{"compound": "HfRh4Zn2Si", "space_group": "P4/mmm", "method": "HSEsol+SOC", "unit cell volume (8 atoms) [Å³]": 108.4}
{"compound": "LaCo2Si", "space_group": "P63/mmc", "method": "r²SCAN", "unit cell volume (Z = 2) [Å³]": 148.2}
{"compound": "NpPu4O10", "space_group": "I4/m", "method": "r2SCAN+U", "unit cell volume (Z = 2) [Å³]": 396.9}
{"compound": "Sr2CuOsO6", "space_group": "I4/m", "method": "r²SCAN", "unit cell volume [Å³]": 245.6, "number of atoms in the cell": 20}
{"compound": "La3HgO", "space_group": "Pm-3m", "method": "WC", "unit cell volume (5 atoms) [Å³]": 124.1, "volume per atom [Å³]": 24.81}
{"compound": "Sc2AsP", "space_group": "P4/nmm", "method": "r²SCAN", "unit cell volume (8 atoms) [Å³]": 157.4}
{"compound": "Sr3MnFeO7", "space_group": "Cmmm", "method": "SevenNet-l3i5 (machine-learned potential)", "unit cell volume [Å³]": 622.8, "number of formula units Z": 4}
{"compound": "Sn2AsSe", "space_group": "R-3m", "method": "SevenNet-0 (machine-learned potential)", "unit cell volume (hexagonal axes) [Å³]": 309.3, "number of atoms in the cell": 12}
{"compound": "AgInSeS", "space_group": "I2_12_12_1", "method": "PBEsol", "unit cell volume (Z = 4) [Å³]": 407.3}
{"compound": "iridium", "method": "PBE", "unit cell volume [Å³]": 57.69, "number of atoms in the cell": 4, "volume per atom [Å³]": 14.42}
{"compound": "Cu3POSe3", "space_group": "Cm", "method": "r²SCAN", "unit cell volume [Å³]": 302.1, "number of formula units Z": 2}
{"compound": "Tl7Cu2F11", "space_group": "Amm2", "method": "r²SCAN", "unit cell volume (Z = 2) [Å³]": 749.6}
{"compound": "TiNiCoAl", "space_group": "F-43m", "method": "PET-OMat-S (machine-learned potential)", "unit cell volume (Z = 4) [Å³]": 201.4, "volume per atom [Å³]": 12.59}
{"compound": "RhCu2Al4", "space_group": "I4/mmm", "method": "PBEsol", "unit cell volume (Z = 2) [Å³]": 201.4, "volume per atom [Å³]": 14.38}
{"compound": "Ta3IrRu3Al", "space_group": "I4mm", "method": "TM", "unit cell volume (Z = 4) [Å³]": 484.9}
{"compound": "Ac2OS2", "space_group": "P2_1/c", "method": "r²SCAN", "unit cell volume (20 atoms) [Å³]": 504.2}